Simulation summary

Within r2SCAN meta-GGA, SmAlO$_{3}$ perovskite is found to have a C$_{33}$ of 408 GPa, a C$_{44}$ of 151 GPa and a C$_{66}$ of 151 GPa.
spinel FeCr$_{2}$O$_{4}$ was studied in PBE0, where its C$_{33}$ equals 258 GPa, its C$_{44}$ equals 91.1 GPa and its C$_{66}$ equals 91.1 GPa. Measurements on it find a C44 of 116.7 GPa (chromite, single crystal, 298 K).
Within DFT-LDA, As4 Ga2 Si1 Zn1 (I$\bar{4}$2m, #121) is found to have a C$_{33}$ of 117.4 GPa, a C$_{44}$ of 60.17 GPa, a Poisson's ratio (Voigt–Reuss–Hill average) of 0.246, an isotropic aggregate V$_{P}$ of 5.193 km/s, a v$_{t}$ (polycrystal) of 3.014 km/s and a Debye temperature (elastic) of 358.0 K.
alpha-Sn (Fd-3m) was studied in PBE0, where its C$_{33}$ equals 72.3 GPa, its C$_{44}$ equals 37.0 GPa and its C$_{66}$ equals 37.0 GPa. Experimentally, it has a C44 of 36.2 GPa (gray tin).
Within GFN1-xTB (tight binding), SnZr3S4Se4 (P3m1) (remark: doubtful: it relaxed to a cell whose proportions differ from the given one's by over 8%) is found to have a C$_{33}$ of 56.54 GPa, a C$_{44}$ of 6.37 GPa and a Poisson's ratio (Voigt–Reuss–Hill average) of 0.349.
Within AM05, B6 La1 (Pm$\bar{3}$m, #221) is found to have a C$_{33}$ of 488 GPa, a C$_{44}$ of 89.4 GPa and a C$_{66}$ of 89.4 GPa. Measurements on it find a C44 of 90.1 GPa (single crystal, 300 K, sound velocity).
P6 Sc8 Zr1 (R$\bar{3}$, #148) (at p = 1.5 GPa) was studied in r2SCAN meta-GGA, where its C$_{33}$ equals 93.13 GPa, its C$_{44}$ equals 62.53 GPa, its Poisson's ratio (Voigt–Reuss–Hill average) equals 0.246, its isotropic aggregate V$_{P}$ equals 6.421 km/s, its v$_{t}$ (polycrystal) equals 3.728 km/s and its Debye temperature (elastic) equals 451.9 K.
Within GGA-PBEsol, Al2 Ge1 Mg1 N4 (I$\bar{4}$, #82) is found to have a C$_{33}$ of 257.4 GPa, a C$_{44}$ of 150.1 GPa, a Poisson's ratio (Voigt–Reuss–Hill average) of 0.264, an isotropic aggregate V$_{P}$ of 9.021 km/s, a v$_{t}$ (polycrystal) of 5.109 km/s and a Debye temperature (elastic) of 759.1 K.